Simulation summary

[r²SCAN] BaMnCuAs₂ (barium manganese copper arsenide) (space group I-4m2, #119): N(EF) = 0.25 per eV per atom
[r²SCAN] Pt-In compound Pt₁₃In₉ (space group C2/m, #12): N(EF) = 0.32 per eV per atom
[r²SCAN] Pd₅InGe (palladium indium germanide) (space group P4/mmm, #123): N(EF) = 0.28 per eV per atom
[r²SCAN] Ba₆PtAu₂P (barium platinum gold phosphide) (space group R3, #146): N(EF) = 0.92 per eV per atom
[r²SCAN] Y-Co-Ga compound Y₃Co₂Ga₄ (space group C2/m, #12): N(EF) = 0.53 per eV per atom
[r²SCAN] Sr3Cu6P5 (space group Pmmn): N(EF) = 0.33 per eV per atom
[r2SCAN+rVV10] C₈H₇Cl₄N₂O₂ (space group P2₁/m, #11): N(EF) = 0.045 per eV per atom
[r²SCAN] Ru3RhAl4 (space group P4/mmm): N(EF) = 0.64 per eV per atom
[r2SCAN+rVV10] Li(O2)4 (space group P2/m): N(EF) = 0.14 per eV per atom
[r²SCAN] Zr-Ti-Ru compound ZrTiRu (space group P4/nmm, #129): N(EF) = 0.95 per eV per atom
[r²SCAN] Rh-Pt-Ga compound RhPt₁₂Ga₃ (space group P4/mmm, #123): N(EF) = 0.85 per eV per atom
[r²SCAN] CaY₂Se₃ (calcium yttrium selenide) (space group P-3m1, #164): N(EF) = 0.32 per eV per atom
[r2SCAN+rVV10] La₃AuN (lanthanum gold nitride) (space group P4/mbm, #127): N(EF) = 0.72 per eV per atom
[r²SCAN] Au-Ga-Sn compound Au₄Ga₄Sn₃ (space group Immm, #71): N(EF) = 0.39 per eV per atom
[r²SCAN] TaCrSi (tantalum chromium silicide) (space group Pnma, #62): N(EF) = 0.22 per eV per atom
[r²SCAN] Zn-Ga-Al compound ZnGa₄Al₂ (space group P2₁/m, #11): N(EF) = 0.35 per eV per atom
[r²SCAN] Gd-Cd compound GdCd₂ (space group P6/mmm, #191): N(EF) = 0.61 per eV per atom
[r²SCAN] Sr2Rh5As4 (space group Fmmm): N(EF) = 0.48 per eV per atom
[r²SCAN] Hf3Mo3As2P (space group P-62m): N(EF) = 0.34 per eV per atom
[r²SCAN] CaAgO₂ (calcium silver oxide) (space group C2/m, #12): N(EF) = 0.025 per eV per atom
[r²SCAN] Sc-Mg-Ni compound Sc₅MgNi₆ (space group Immm, #71): N(EF) = 0.60 per eV per atom
[r²SCAN] EuMgCdAs₂ (europium magnesium cadmium arsenide) (space group P3m1, #156): N(EF) = 0.023 per eV per atom
[r²SCAN] Cu5Au2Zn2 (space group C2): N(EF) = 0.26 per eV per atom
[r²SCAN] Sc4CuZn (space group P4/mmm): N(EF) = 0.82 per eV per atom
[r²SCAN] Mg-Cd-In compound Mg₆CdIn (space group P-6m2, #187): N(EF) = 0.34 per eV per atom
[r²SCAN] Zr-Pt compound ZrPt₃ (space group P6₃/mmc, #194): N(EF) = 0.18 per eV per atom
[r²SCAN] Sc₂GeAs (space group R-3m, #166): N(EF) = 0.43 per eV per atom
[r²SCAN] SrOs₄Sb₁₂ (strontium osmium antimonide) (space group Im-3, #204): N(EF) = 0.87 per eV per atom
[r²SCAN] Ag-Zn-Ga compound Ag₃ZnGa₆ (space group P-3m1, #164): N(EF) = 0.28 per eV per atom
[r²SCAN] La₂Pd₃Sn₄Ge (lanthanum palladium tin germanide) (space group P-4m2, #115): N(EF) = 0.46 per eV per atom
[r²SCAN] Ni-Pd-Zn compound NiPdZn₆ (space group P4/mmm, #123): N(EF) = 0.31 per eV per atom
[r2SCAN+rVV10] AuF₅ (gold fluoride) (space group C2/c, #15): N(EF) = 0.47 per eV per atom